{"compound": "W2IrRh", "space_group": "I4/mmm", "method": "HSE06", "density of electronic states g(E) within roughly 0.2 eV on either side of the Fermi level [states/eV per atom]": 0.314, "⟨vF⟩ [10⁵ m/s]": 9.568}
{"compound": "Pd5Au2Zn2(010) slab", "space_group": "C2/m", "system": "film 6.0 angstroms in thickness", "method": "HSE06", "density of electronic states g(E) within roughly 0.2 eV on either side of the Fermi level [states/eV per atom]": 0.295}
{"compound": "SnSi4C3Ge2", "space_group": "Imm2", "method": "rev-vdW-DF2", "density of electronic states g(E) within roughly 0.2 eV on either side of the Fermi level [states/eV per atom]": 0.173}
{"compound": "1T-palladium diselenide", "system": "uniaxially strained by +2% along [1-100], zero transverse strain", "method": "HSEsol", "density of electronic states g(E) within roughly 0.2 eV on either side of the Fermi level [states/eV per atom]": 0.293, "⟨vF⟩ [10⁵ m/s]": 5.535, "ΔE vs. the undeformed cell [meV atom⁻¹]": 3.928, "uniaxial stress (tension positive) [GPa]": 3.281}
{"compound": "YPtInAl4", "space_group": "P4/mmm", "method": "MS-B86bl", "density of electronic states g(E) within roughly 0.2 eV on either side of the Fermi level [states/eV per atom]": 0.385}
{"compound": "ZnP2 (zinc diphosphide)", "space_group": "R3m", "system": "(11-20)-plane biaxial strain: +1%, cell clamped out of plane", "method": "HSE06", "density of electronic states g(E) within roughly 0.2 eV on either side of the Fermi level [states/eV per atom]": 0.274, "⟨vF⟩ [10⁵ m/s]": 11.01}
{"compound": "Zr2CoSi(010) slab", "space_group": "Pmc2_1", "system": "film 15.9 angstroms in thickness", "method": "r²SCAN+rVV10", "density of electronic states g(E) within roughly 0.2 eV on either side of the Fermi level [states/eV per atom]": 0.998}
{"compound": "CoRu2Sb", "space_group": "Fm-3m", "method": "PBEsol", "density of electronic states g(E) within roughly 0.2 eV on either side of the Fermi level [states/eV per atom]": 1.048, "⟨vF⟩ [10⁵ m/s]": 2.118, "spin polarisation near the Fermi level [%]": -41.56, "Voigt–Reuss–Hill shear modulus [GPa]": 85.51, "polycrystalline Young's modulus (Hill) [GPa]": 228.8, "elastic stiffness constant C11 [GPa]": 313.9}